{"compound": "SnMnI4", "space_group": "C2/m", "method": "r2SCAN+U+rVV10", "calculated E_g (1L) [eV]": 2.53, "calculated E_g,dir (monolayer) [eV]": 2.54, "calculated E_g (monolayer, with SOC) [eV]": 2.40}
{"compound": "GeAs", "space_group": "C2/m", "method": "HSE06", "calculated E_g (1L) [eV]": 2.18}
{"compound": "In2Se5", "space_group": "C2/m", "method": "r2SCAN+rVV10", "calculated E_g (1L) [eV]": 1.46, "calculated E_g,dir (monolayer) [eV]": 1.51}
{"compound": "MnGe3I8", "space_group": "R-3m", "method": "HSE06", "calculated E_g (1L) [eV]": 2.99}